Simulation summary

With r2SCAN meta-GGA, we obtain for Pd2NbGa in P4/mmm a mean Bader basin volume V_Bader of Pd of 17.2 Å^3, a mean Bader basin volume V_Bader of Nb of 15.0 Å^3 and a mean Bader basin volume V_Bader of Ga of 11.5 Å^3.
Calculations on the O self-interstitial in anti-CdCl2-type Cs₂O with r²SCAN+rVV10 with HSE06 band edges (remark: further charges may be stable) yield a N_unpaired (q = 0) of 0.00, a N_unpaired (q = -1) of 1 and a N_unpaired (q = -2) of 0.00.